Computed values

HfMoCo₂Si₄ (space group Pmmm, No. 47) by r2SCAN meta-GGA → ρ 7.981 g/cm^3, average distance from each atom to its closest neighbor 2.541 angstrom, lattice parameter a 3.961 angstrom, unit-cell edge length b 3.965 angstrom, cell parameter along the c axis 6.686 angstrom, mean bond length between the Co site and its 14 nearest neighbours 2.761 angstrom
BaGa2Se4 (space group Cccm), Se vacancy, site 8l at 0.24 0.91 0, in the growth that favours it most by r2SCAN+rVV10 with HSE06 band edges → defect formation energy of the +2 charge state for E_F at the valence band edge -0.51 eV, defect formation energy of the +1 charge state for E_F at the valence band edge 0.38 eV, defect formation energy of the 0 charge state for E_F at the valence band edge 1.48 eV, defect formation energy of the -1 charge state for E_F at the valence band edge 4.10 eV, defect formation energy of the -2 charge state for E_F at the valence band edge 6.85 eV
ZnPtF₆ (space group P3̄1c, No. 163), 600 K by r2SCAN meta-GGA → size of cubic forces relative to harmonic forces in per cent for classical thermal motion 24, percent of heat-carrying phonon scattering due to four-phonon processes 16, Wigner coherence term as a percentage of total κ_L 19
Sr₂PdBi₂ (space group C2/m, No. 12) by r2SCAN+rVV10 → Sr 4d partial density of states at the Fermi level per eV per Sr atom 0.38, Pd 4d partial density of states at the Fermi level per eV per Pd atom 0.30, Bi 6s partial density of states at the Fermi level per eV per Bi atom 0.041, Bi 6p partial density of states at the Fermi level per eV per Bi atom 0.74
Cu₂MnCl₆ (space group P2₁/c, No. 14) by HSE06 hybrid DFT → largest unsigned sphere-projected magnetic moment among manganese sites 4.43 μ_B, largest unsigned sphere-projected magnetic moment among copper sites 0.66 μ_B, largest unsigned sphere-projected magnetic moment among chlorine sites 0.10 μ_B
CuBr2 (space group C2/m) by r2SCAN+rVV10 → VB1–VB2 splitting in the spin channel of the VBM 0.09 eV
Hf₂RuCu (space group Fm3̄m, No. 225) by r2SCAN meta-GGA → frequency of the lowest Γ-point optical mode (negative values denote imaginary frequencies) 118.8 1/cm
TlScW₂O₈ (space group C2/c, No. 15) by r2SCAN meta-GGA → zz component of the W electric-field-gradient tensor in its principal axis system 22.0 ×10²¹ V/m², η of the EFG at W 0.75
C₁₁H₈N₂OPbS (space group P1̄, No. 2) by r2SCAN+rVV10 shifted to the HSE06 gap → refractive index n for 589 nm light polarised at 35° to the c axis 1.78, real part of the refractive index at 589 nm with the electric field 28° off the b axis 2.11, principal refractive index at 589 nm (52° from a) 2.33
AgTeO₃ (space group P2₁/c, No. 14) by r2SCAN shifted to the HSE06 gap → n_∞ 2.18, high-frequency relative permittivity 4.74, RI at 589 nm 2.27, long-wavelength birefringence 0.163, Δn(589 nm) 0.201, Abbe number 16
CdSiAsP (space group I2₁2₁2₁, No. 24), V_P defect by DD-RSH-CAM (remark: further charges may be stable) → (3+/1+) level relative to the valence band maximum 0.24 eV, (3+/1+) level's depth below the conduction band minimum 1.60 eV, (1+/0) level relative to the valence band maximum 0.62 eV, (1+/0) level's depth below the conduction band minimum 1.22 eV, (0/1-) level relative to the valence band maximum 0.84 eV, (0/1-) level's depth below the conduction band minimum 1.00 eV
MnFe₂Ni₃ (space group Amm2, No. 38) by DFT-LDA → electronic DOS in a window of about ±0.2 eV centered on the Fermi energy 1.597 states/eV per atom, spin polarization near E_F 11.44 %, max. atomic spin moment m_s 2.557 μ_B
Ru2BC (space group P-6m2), 1 + 1 superlattice by MS-PBEl → enthalpy of formation 0.1 eV atom⁻¹
Zn₃TeSe₂ (space group P3m1, No. 156) by HSE06 hybrid DFT → calculated band gap E_g 1.4 eV
Pd2AgGa (space group P4/mmm) by SG4 → electronic DOS in a window of about ±0.4 eV centered on the Fermi energy 0.300 states/eV per atom
ZrAl3 on InGaAs2(110) by r2SCAN meta-GGA → interface energy per unit area 0.90 J/m2